Computed values

With r²SCAN, we obtain for ordered GaAs0.6Sb0.4 (I-4m2, No. 119) a cell volume of 502.0 Å³, a number of atoms in the cell of 20 and a volume per atom of 25.10 Å³. Calculations on Sc4Cu7Be (P-3m1, No. 164) with r²SCAN yield a unit cell volume (12 atoms) of 173.5 Å³. Calculations on MgAg2GeS4 (I-42m, No. 121) with HSE yield a volume of the unit cell of 360.3 Å³ and a number of formula units Z of 2. With optB88-vdW, we obtain for Ca5OSe4 (I4/mmm, No. 139) a cell volume of 478.6 Å³, a number of formula units Z of 2 and a volume per atom of 23.93 Å³. With HISS, we obtain for Ca2Ag2SeTeF2 (P4mm, No. 99) a cell volume (Z = 1) of 157.9 Å³. With r²SCAN, we obtain for wurtzite GaN a volume of the unit cell of 45.48 Å³, a number of formula units Z of 2 and a volume per atom of 11.37 Å³. Calculations on orthorhombic GeS with PET-OMAD-S (machine-learned potential) yield a cell volume V (Z = 4) of 157.4 Å³. With r²SCAN, we obtain for La2IrO6 (P2_1/c, No. 14) a unit cell volume of 263.7 Å³, a number of formula units Z of 2 and a volume per atom of 14.65 Å³. With r²SCAN, we obtain for ScHfIrPd (F-43m) a cell volume (16 atoms) of 279.4 Å³. Calculations on NaIn (Fd-3m, No. 227) with PET-OMat-S (machine-learned potential) yield a unit cell volume (Z = 8) of 420.2 Å³. Calculations on Li2TaNbO6 (R-3, No. 148) with revTPSS yield a unit-cell volume (hexagonal axes) of 325.0 Å³ and a number of formula units Z of 3. Calculations on BaPt2In (R-3m, No. 166) with GGA-PBEsol yield a unit cell volume (hexagonal axes, Z = 3) of 301.9 Å³. With rSCAN, we obtain for MnPt3 (P4/mmm, No. 123) (remark: not the ground state) a volume of the unit cell of 60.31 Å³, a number of formula units Z of 1 and a volume per atom of 15.08 Å³. With GGA-PBEsol, we obtain for Ti5WZn2 (I4/mmm, No. 139) a volume of the unit cell (16 atoms) of 248.2 Å³. With rVV10, we obtain for C8H12 (C2/c, No. 15) a conventional cell volume (80 atoms) of 635.6 Å³ and a volume per atom of 7.945 Å³. Calculations on Ta5W (P4/mmm, No. 123) with DFT-LDA yield a unit cell volume (Z = 1) of 100.5 Å³ and a volume per atom of 16.76 Å³. Calculations on C3H14AgClN6OS3 (P-1) with r2SCAN+rVV10 yield a unit-cell volume of 627.6 Å³ and a number of atoms in the cell of 58. Calculations on RbInF2Cl2 (P4/mmm, No. 123) with GGA-PBEsol yield a unit cell volume of 144.5 Å³, a number of atoms in the cell of 6 and a volume per atom of 24.09 Å³. With r²SCAN, we obtain for Ni5Be3 (P4/mmm, No. 123) a volume of the unit cell of 72.88 Å³ and a number of atoms in the cell of 8. Calculations on Pt3Cu9Al4 (P-43m, No. 215) with GGA-PBE yield a unit cell volume of 212.0 Å³ and a number of formula units Z of 1. With HSE, we obtain for ZrTiNi2Si2 (R3m, No. 160) a volume of the unit cell (hexagonal axes, 18 atoms) of 270.6 Å³ and a volume per atom of 15.03 Å³. With LDA+U, we obtain for KLaTi2O6 (Fm-3m, No. 225) a cell volume of 458.4 Å³, a number of atoms in the cell of 40 and a volume per atom of 11.46 Å³. Calculations on TlLaThTiO6 (P4/nmm, No. 129) with r²SCAN yield a unit-cell volume of 307.2 Å³, a number of atoms in the cell of 20 and a volume per atom of 15.36 Å³. With r²SCAN, we obtain for Sc2O3 (R-3c, No. 167) a volume of the conventional unit cell (hexagonal axes) of 350.1 Å³, a number of atoms in the cell of 30 and a volume per atom of 11.67 Å³. Calculations on ordered Si1.5Ge1.5N4 (C2, No. 5) with GGA-PBE yield a cell volume V of 301.3 Å³ and a number of atoms in the cell of 28. With GGA-PBE, we obtain for Zn2SeTe (P-4m2) a cell volume V of 106.5 Å³ and a number of atoms in the cell of 4. Calculations on CsBeCl3 (Pm-3m, No. 221) with r²SCAN yield a volume of the unit cell (Z = 1) of 111.8 Å³. With PET-MAD-S 1.6 (machine-learned potential), we obtain for CsIBr6 (R-3) a unit cell volume (hexagonal axes, 24 atoms) of 886.4 Å³ and a volume per atom of 36.93 Å³. Calculations on Fe3Pd2 (I4/mmm, No. 139) with r²SCAN yield a cell volume (10 atoms) of 134.4 Å³. With SOGGA, we obtain for RbTlO2 (R3m, No. 160) a unit cell volume (hexagonal axes) of 199.3 Å³ and a number of atoms in the cell of 12. Calculations on CaTiIr (P4/nmm, No. 129) with r²SCAN yield a cell volume of 132.8 Å³ and a number of formula units Z of 2. Calculations on MoCl2 (C2/m, No. 12) with r2SCAN+U+rVV10 yield a volume of the unit cell of 289.7 Å³, a number of formula units Z of 4 and a volume per atom of 24.14 Å³.